Computed values

* Mo2SeTe3 (No. 187): rev-vdW-DF2 volume of the conventional unit cell 288.8 Å³, number of formula units Z 2, volume per atom 24.07 Å³
* ScAlCO (No. 186): r²SCAN conventional cell volume (Z = 2) 92.77 Å³
* Sr2GaTaO6 (No. 87): PET-OMat-S+D3(BJ) (machine-learned potential) cell volume 248.6 Å³, number of formula units Z 2
* ordered Cs0.75Rb0.25F (No. 229): SCAN conventional cell volume 363.3 Å³, number of atoms in the cell 16
* V11Ga2Al3 (P-4m2): GGA-PBE cell volume 222.7 Å³, number of atoms in the cell 16
* Cd3In2SiO8 (No. 8): LDA unit cell volume (28 atoms) 354.7 Å³
* cubic Sr2NiWO6: PET-OMat-S (machine-learned potential) cell volume (Z = 4) 512.8 Å³, volume per atom 12.82 Å³
* cubic CaSnO3: MACE-MPA-0 (machine-learned potential) conventional cell volume (5 atoms) 67.30 Å³
* ordered Ta0.5Nb0.5Pt4 (No. 83): r²SCAN conventional cell volume 156.0 Å³, number of atoms in the cell 10
* In3S4 (No. 12): r2SCAN+D4 volume of the conventional unit cell 319.6 Å³, number of atoms in the cell 14
* ordered W0.5Mo0.5C (No. 38): PET-OMat-S (machine-learned potential) conventional cell volume (16 atoms) 167.9 Å³
* RbBa5Nb2Te10 (No. 97): r²SCAN unit-cell volume (36 atoms) 1403 Å³
* Ba2MgO3 (No. 71): MACE-MPA-0+D3(BJ) (machine-learned potential) cell volume 205.7 Å³, number of atoms in the cell 12, volume per atom 17.14 Å³
* C4H10O (P1): rVV10 (remark: doubtful) unit cell volume 222.7 Å³, number of atoms in the cell 30
* MgAl2GeO6 (R3): r2SCAN+U volume of the unit cell (hexagonal axes) 270.9 Å³, number of formula units Z 3
* ZrTi4S10 (P-3m1): LDA conventional cell volume 270.4 Å³, number of formula units Z 1, volume per atom 18.03 Å³